Computed values

According to DFT-PBEsol, Ti4Ga2N in P4/mmm, #123 (partner: MgO(001)) has a work of adhesion to MgO(001) by PBEsol of 2.12 J/m².